Computed values

At the MACE-MPA-0 (machine-learned potential) level, SrMnAl6 (P4/mmm) shows a cell volume of 159.6 Å³ and a number of atoms in the cell of 8.

According to r²SCAN, NaMgAgF6 (P312) has a unit cell volume of 118.2 Å³, a number of formula units Z of 1 and a volume per atom of 13.13 Å³.

According to r²SCAN, FeCrTiS4 (Imma) has a cell volume (Z = 4) of 509.9 Å³.

At the EAM (force field) level, TiCuAl4 (P4/nmm) (remark: doubtful: it relaxed to a cell whose proportions differ from the given one's by over 8%) shows a unit cell volume of 227.6 Å³, a number of atoms in the cell of 12 and a volume per atom of 18.97 Å³.

According to r²SCAN, cotunnite HfO2 (Pnma) has a conventional cell volume of 118.2 Å³ and a number of formula units Z of 4.

According to PET-MAD-S 1.6+D3(BJ) (machine-learned potential), In2AsBi (I-42d) has a conventional cell volume of 518.7 Å³ and a number of formula units Z of 4.

According to r²SCAN, rock-salt YC has a cell volume of 131.7 Å³, a number of formula units Z of 4 and a volume per atom of 16.46 Å³.

At the r²SCAN level, V3Fe3Sn4 (C2/m) shows a unit-cell volume (40 atoms) of 682.4 Å³ and a volume per atom of 17.06 Å³.

At the GGA-PBEsol level, LaPt2Al2 (I4/mmm) shows a unit cell volume of 193.0 Å³ and a number of atoms in the cell of 10.

According to r²SCAN, W4CuAl5 (P4/mmm) has a volume of the unit cell (10 atoms) of 150.6 Å³.

At the r²SCAN level, Nb2RhAl3 (P6_3/mmc) shows a volume of the unit cell of 184.5 Å³, a number of atoms in the cell of 12 and a volume per atom of 15.38 Å³.

According to r2SCAN+rVV10, MoSe2 (P31m) has a cell volume of 189.4 Å³ and a number of formula units Z of 3.

According to r²SCAN, Ti3WN5 (R3m) has a unit cell volume (hexagonal axes, 27 atoms) of 289.2 Å³.

At the GGA-PBEsol level, L12 LaPb3 shows a cell volume V (Z = 1) of 116.2 Å³ and a volume per atom of 29.05 Å³.

At the DFT-LDA level, B2 RuAl (Pm-3m) shows a volume of the conventional unit cell (Z = 1) of 25.79 Å³.

According to r²SCAN, NaH (F-43m) has a conventional cell volume (Z = 4) of 139.9 Å³ and a volume per atom of 17.49 Å³.

According to GGA-PBEsol, SrAl2S2Se2 (Cccm) has a cell volume V of 686.5 Å³, a number of atoms in the cell of 28 and a volume per atom of 24.52 Å³.

According to MACE-MPA-0 (machine-learned potential), BeAg2GeSe4 (Aem2) has a cell volume (32 atoms) of 768.3 Å³.

At the PET-OMAD-S (machine-learned potential) level, InGeP (P6_3mc) shows a unit cell volume (6 atoms) of 127.6 Å³ and a volume per atom of 21.27 Å³.

At the r²SCAN level, CeFeCo (Imma) shows a unit cell volume of 191.3 Å³ and a number of atoms in the cell of 12.

At the GGA-PBEsol level, RuPtCuAl (F-43m) shows a unit cell volume (Z = 4) of 218.8 Å³ and a volume per atom of 13.68 Å³.

According to GGA-PBEsol, Fe2CoAl (P4/mmm) has a volume of the conventional unit cell of 45.31 Å³ and a number of atoms in the cell of 4.

According to PET-OMat-S (machine-learned potential), AuGeBi (P3m1) (remark: doubtful: it relaxed to a cell whose proportions differ from the given one's by over 8%) has a cell volume V (Z = 1) of 73.10 Å³.

According to r2SCAN+D4, Si2H4O(OH)Cl (P1) has a volume of the conventional unit cell (10 atoms) of 138.1 Å³.

According to PET-OMat-S (machine-learned potential), HfCoAl5 (P4/mmm) has a cell volume V of 112.5 Å³ and a number of formula units Z of 1.

According to PET-OMAD-S (machine-learned potential), YTaS2 (R-3m) has a unit cell volume (hexagonal axes, Z = 3) of 209.7 Å³.

According to HSE, Ba2PN3 (P-1) has a cell volume (12 atoms) of 205.4 Å³ and a volume per atom of 17.11 Å³.

At the vdW-DF2 level, TiGeSi (P4/mmm) shows a unit cell volume (6 atoms) of 101.3 Å³.

At the PET-OMat-S (machine-learned potential) level, Fe2Co4NiPtB4 (Amm2) shows a cell volume (24 atoms) of 223.5 Å³.

According to r²SCAN, Sr2Ir4InSn3 (P-4m2) has a unit cell volume (Z = 1) of 222.0 Å³.

According to optB86b-vdW, bixbyite In2O3 has a cell volume V of 1065 Å³, a number of atoms in the cell of 80 and a volume per atom of 13.31 Å³.

According to r²SCAN, BaAg2SnSe4 (P2/c) has a unit cell volume (16 atoms) of 506.7 Å³.